Computed values

compound & symmetry & case & functional & result \\
\hline
AuSbV6 & Pm-3, #200 & - & r²SCAN & calculated band gap with spin-orbit coupling 0.00 eV \\
NiUZn & P-62m, #189 & - & r²SCAN & calculated band gap with spin-orbit coupling 0.00 eV \\
CuPt14Ti & P4/mmm, #123 & - & r²SCAN & calculated band gap with spin-orbit coupling 0.00 eV \\
CLa6Pb2 & Fm-3m, #225 & - & r²SCAN & calculated band gap with spin-orbit coupling 0.00 eV \\
AuGeP3Si & Cm, #8 & - & HSE & calculated band gap with spin-orbit coupling 0.00 eV \\
CTa2Te2 & P-3m1, #164 & - & HSE & calculated band gap with spin-orbit coupling 0.00 eV \\
Mg16O48Sn15Zr & R3, #146 & - & r2SCANh & calculated band gap with spin-orbit coupling 4.57 eV; density 5.61 g/cm³; energy above competing phases 18 meV/atom \\
Ge2InLaMg & P3m1, #156 & - & HSE & calculated band gap with spin-orbit coupling 0.00 eV \\
MgCu2-type Pt2Yb & - & - & r²SCAN & calculated band gap with spin-orbit coupling 0.00 eV \\
(InxSc1−x)2O3 (x = 0.625) & Ia-3, #206 & chemically disordered alloy & HSE & calculated band gap with spin-orbit coupling 3.85 eV \\
Nb2RuTe4 & C2/m, #12 & - & HSE & calculated band gap with spin-orbit coupling 0.00 eV \\
Pd2InTe3 & P-3m1 & - & HSE & calculated band gap with spin-orbit coupling 0.00 eV \\
Ag5Au4Zn & P-1, #2 & - & r²SCAN & calculated band gap with spin-orbit coupling 0.00 eV \\
Ni3Bi2Te2 & C2/m & - & r2SCAN+rVV10 & calculated band gap with spin-orbit coupling 0.00 eV \\
Ge3Ir4La2Pt & P-4m2, #115 & - & r²SCAN & calculated band gap with spin-orbit coupling 0.00 eV \\
Fe2NiW & P4/mmm, #123 & - & r²SCAN & calculated band gap with spin-orbit coupling 0.00 eV \\